{"compound": "Sr3Co2O5Cl2", "space_group": "Imm2", "method": "r2SCAN+U", "remark": "without LO-TO splitting", "highest phonon wavenumber at q = 0 (without LO–TO splitting) [1/cm]": 714}